{"compound": "Tl2Ge2S5", "space_group": "C2/c", "system": "gap: HSE06, wavelength: 589, thickness: 500", "method": "an independent-particle absorption spectrum (r2SCAN, shifted to HSE06's gap)", "computed offset of the absorption edge above E_g [eV]": 0.20, "real refractive index (589 nm)": 2.56, "Δn at 589 nm": 0.007}